Calculated properties

formula; symmetry; method; result
triclinic C16H12N2O2; P-1, no. 2; r²SCAN+rVV10; "mean phonon frequency ⟨ω⟩ for C atoms 864 1/cm; mean phonon frequency ⟨ω⟩ for H atoms 1660 1/cm; mean phonon frequency ⟨ω⟩ for O atoms 478 1/cm; mean phonon frequency ⟨ω⟩ for N atoms 805 1/cm"
monoclinic AgIrCl2F4; C2/m, no. 12; DFT-r2SCAN; "mean phonon frequency ⟨ω⟩ for Ag atoms 80 1/cm; mean phonon frequency ⟨ω⟩ for Ir atoms 174 1/cm; mean phonon frequency ⟨ω⟩ for Cl atoms 209 1/cm; mean phonon frequency ⟨ω⟩ for F atoms 304 1/cm"